Simulation summary

Calculations on monoclinic LiCaMnCl5 (C2/c) with r2SCAN+U+rVV10 yield a cell volume V of 914.2 Å³ and a number of atoms in the cell of 32.